First-principles data

According to EAM (force field), CoPdNi2 (space group #119) has a unit cell volume (8 atoms) of 96.87 Å³ and a volume per atom of 12.11 Å³. At the DFT-PBEsol level, VPd2 (space group Immm) shows a unit cell volume of 83.20 Å³ and a number of atoms in the cell of 6. According to DFT-PBEsol, ordered Pd4Te0.5Se0.5 (space group #5) has a unit cell volume (20 atoms) of 311.9 Å³. At the DFT-PBEsol level, NaSr2O6Cl (space group Fm-3m) shows a unit cell volume of 461.5 Å³, a number of atoms in the cell of 40 and a volume per atom of 11.54 Å³. At the DFT-PBEsol level, CsCl-type LaIn (space group #221) shows a unit cell volume (Z = 1) of 59.08 Å³. According to SCAN+rVV10, Ag2GaAsSe4 (space group #82) has a unit cell volume of 415.3 Å³ and a number of formula units Z of 2. At the DFT-PBEsol level, IrCo7Ni2 (space group #12) shows a unit cell volume of 217.3 Å³ and a number of formula units Z of 2. According to DFT-r2SCAN, Y8MnFe4Sc2GaO24 (space group I41) has a unit cell volume of 2029 Å³, a number of formula units Z of 4 and a volume per atom of 12.68 Å³. At the DFT-PBEsol level, Hg3STe2 (space group #156) (remark: doubtful) shows a unit cell volume (Z = 1) of 188.7 Å³ and a volume per atom of 31.45 Å³. At the DFT-PBE level, ordered K0.5Rb1.5HgO2 (space group #38) shows a unit cell volume of 501.1 Å³, a number of atoms in the cell of 20 and a volume per atom of 25.06 Å³. At the DFT-r2SCAN level, TaRhCuGa (space group #216) shows a unit cell volume of 229.6 Å³ and a number of formula units Z of 4. According to PBE+U, Cr2HfO5 (space group #15) has a unit cell volume (Z = 4) of 365.8 Å³ and a volume per atom of 11.43 Å³.